{"compound": "Co9Ga8Ge2", "space_group": "R-3m", "method": "DFT (r2SCAN)", "total magnetic moment per atom [μB per atom]": 0.11}
{"compound": "CsCuWSe4", "space_group": "I-4", "method": "r²SCAN+rVV10", "total magnetic moment per atom [μB per atom]": 0.00}